- beta-cesium tin bromide: r2SCAN (remark: without LO-TO splitting) highest optical phonon frequency at Γ 149 cm-1
- Cs₂ZrSnTe₄ [P2/c]: r2SCAN+rVV10 (remark: without LO-TO splitting) highest optical phonon frequency at Γ 172 cm-1
- TiCuAl [I4mm]: PET-OMat-S (machine-learned potential) (remark: without LO-TO splitting) highest optical phonon frequency at Γ 296 cm-1
- B2 cobalt aluminide, under uniaxial strain of +1.5% in the [110] direction: r2SCAN (remark: without LO-TO splitting) highest optical phonon frequency at Γ 354 cm-1